r2SCAN gives Ag2NpO4 [C2/m] a net magnetic moment of 0.00 μB/atom. r2SCAN+U gives CsFeCr2O8 [P-3] a hole mass (in the ab plane) of 5.3 m_e and a hole mass (along c) of 11 m_e. r2SCAN gives Y4Pd3Cu [Pmm2] a resistivity rise at 300 K of 0.35 % per K, a resistivity at 77 K of 4.2 μΩ cm, a resistivity of 8nm wire along best of three axes at 300 K of 25 μΩ cm, a current weighted mean free path at 300 K of 7.2 nm, a Drude lifetime at 300 K of 13 fs and an electronic thermal conductivity by Wiedemann Franz at 300 K of 34 W/(m K). r2SCAN predicts that HfTi2Ni2Pd2As4 [Pm] has a formation energy of -0.76 eV/atom. r2SCAN+rVV10 gives Cs4CeNp3Se8 [R-3m] an energy above hull of 0.0 meV/atom, a cohesive energy of 4.60 eV/atom and a density of 6.11 g/cm³. r2SCAN gives ScIrPdZn [F-43m] a states at Fermi level with spin-orbit coupling of 0.27 per eV per atom. r2SCAN+rVV10 gives CdIn6Cl8 [R-3] an electrons per atom (filled shells, Cd 4d) of 10, a band centre from the valence band top (filled shells, Cd 4d) of -7.85 eV, an electrons per atom (filled shells, In 5s) of 1.8, a band centre from the valence band top (filled shells, In 5s) of -2.17 eV, an electrons per atom (filled shells, In 5p) of 0.9 and an electrons per atom (filled shells, Cl 3p) of 5.5. r2SCAN gives Eu3WO6(BO3) [P63] a magnetisation of 1.22 T. r2SCAN gives KEu(SeO4)2 [P-1] a magnetisation of 0.39 T. r2SCAN+U predicts that Mn2Rh2O7 [Fd-3m] has a states at the Fermi level per eV per atom of its element (Mn 3d) of 0.32, a states at the Fermi level per eV per atom of its element (Rh 4d) of 0.91 and a states at the Fermi level per eV per atom of its element (O 2p) of 0.34. PBEsol gives Hg3Mg5S5Se3 [P3m1] (remark: doubtful: the gap is so narrow that the bands may be inverted) a mean electron effective mass of 0.08 m_e. r2SCAN predicts that La2Cu5Si3 [Ibam] has a reflectance (450 nm) of 42 %, a reflectance (550 nm) of 41 %, a reflectance (633 nm) of 48 % and a reflectance (650 nm) of 51 %. HSE06 gives KPF6 [Fm-3m] a calculated least direct gap of 9.52 eV and a calculated band gap with spin-orbit coupling of 9.50 eV. HLE16 gives Si2HCl5 [P21/c] (remark: doubtful) a hole mass (harmonic mean over directions) of 6.251 m_e. HSE06 with spin–orbit coupling predicts that In2TeSe [P-6m2] has a undoped Seebeck coefficient with scattering by density of states (300 K) of -888 μV/K, a undoped Seebeck coefficient with scattering by density of states (600 K) of -475 μV/K and a undoped Seebeck coefficient with scattering by density of states (900 K) of -328 μV/K. r2SCAN gives Ca2YC6 [I4/mmm] a width of the clear window above the lowest plasmon of 2.11 eV, a width of the hyperbolic range of photon energy of 0.46 eV, a chroma C* of 32, a lightness L* of 37, a redness a* of 28 and a yellowness b* of 15.